Simulation summary

lead hafnate (PbHfO3) (space group Ima2, No. 46); LDA+U; volume of the unit cell (Z = 4): 292.1 Å³; volume per atom: 14.60 Å³
Ga2ZnRuLa (space group P4/mmm, No. 123); r2SCAN; volume of the unit cell (5 atoms): 106.0 Å³
thorium nitride fluoride (ThNF) (space group R-3m, No. 166); r2SCAN; volume of the unit cell (hexagonal axes): 282.8 Å³; number of atoms in the cell: 18
Hf2Pd3 (space group I4/mmm); r2SCAN; volume of the unit cell (10 atoms): 173.8 Å³
AlCuCe (space group P-62m, No. 189); r2SCAN; volume of the unit cell (Z = 3): 181.5 Å³
ditungsten boride (W2B) (space group I4/mcm, No. 140); r2SCAN+rVV10; volume of the unit cell (12 atoms): 146.3 Å³; volume per atom: 12.19 Å³
Cd4Pb2SSe5 (space group P3m1, No. 156); PET-OMat-S (machine-learned potential); volume of the unit cell (12 atoms): 386.8 Å³
lithium tantalate (LiTaO3) (space group Fd-3m, No. 227); r2SCAN; volume of the unit cell (80 atoms): 1102 Å³
Ag4Ba4Ge2Te9 (space group Pbam, No. 55); r2SCAN; volume of the unit cell (38 atoms): 1251 Å³
GaIn4Sb5 (space group R3m, No. 160); PBE; volume of the unit cell (hexagonal axes): 1057 Å³; number of formula units Z: 3
Ti2RuMoN4 (space group P-6m2); r2SCAN; volume of the unit cell (8 atoms): 79.16 Å³; volume per atom: 9.895 Å³
Ba2CN2Br2 (space group C2/m, No. 12); LDA; volume of the unit cell (14 atoms): 343.7 Å³
MnTl3F5 (space group P6_3/mcm, No. 193); r2SCAN+U; volume of the unit cell (18 atoms): 321.3 Å³
Tl23AgMg4Cl32 (space group Cmmm); HSEsol; volume of the unit cell: 3896 Å³; number of atoms in the cell: 120; volume per atom: 32.47 Å³
α-titanium; PET-OMat-S (machine-learned potential); volume of the unit cell: 34.66 Å³; number of atoms in the cell: 2; volume per atom: 17.33 Å³
Ti6GaSn2 (space group P-62m); PET-MAD-S 1.6 (machine-learned potential); volume of the unit cell: 163.8 Å³; number of atoms in the cell: 9
Ti2HgCl4 (space group C2/m); rVV10; volume of the unit cell (Z = 2): 348.8 Å³
In3ScO3 (space group P-31m, No. 162); r2SCAN; volume of the unit cell: 247.0 Å³; number of formula units Z: 2
MnNiCuO4 (space group Imma, No. 74); r2SCAN+U; volume of the unit cell (28 atoms): 282.2 Å³; volume per atom: 10.08 Å³
Sc4Se3Te3 (space group Cm, No. 8); PBE+D3(BJ); volume of the unit cell: 469.6 Å³; number of formula units Z: 2
Mg2Zn2HfSnO8 (space group C2/m); PBEsol; volume of the unit cell: 323.4 Å³; number of formula units Z: 2
zinc-blende gallium nitride; PBEsol; volume of the unit cell: 90.89 Å³; number of atoms in the cell: 8
Bi2AuLa (space group P4/nmm, No. 129); r2SCAN+rVV10; volume of the unit cell (Z = 2): 221.1 Å³
TaHfLuO3 (space group P-6, No. 174); r2SCAN; volume of the unit cell (Z = 1): 74.28 Å³